Computed values

crystal; space group; theory; valley splitting of the valence edge in HSE06 [meV]; share of Rashba's pattern in the conduction edge's spins in HSE06 [%]; share of Rashba's pattern in the valence edge's spins in HSE06 [%]
PbYBiZrO6; P-1, triclinic; HSE06 with spin-orbit coupling; 0.000; 0.00; 0.00